{"formula": "IrSb3", "sg": "Im-3", "xc": "SevenNet-0 (machine-learned potential)", "unit cell volume (32 atoms) [Å³]": 829.4}
{"formula": "KNaLi2Be4P4", "sg": "C2/m", "xc": "r2SCAN meta-GGA", "unit cell volume (24 atoms) [Å³]": 395.8, "volume per atom [Å³]": 16.49}